DFT results

Task: estimate the r2SCAN+SOC result for MoN2Zr in P-6m2.
Answer: conventional cell volume 43.79 Å³ and number of atoms in the cell 4

Task: estimate the SCAN+rVV10 result for HgMgSe2 in C2/c.
Answer: conventional cell volume 406.1 Å³ and number of formula units Z 4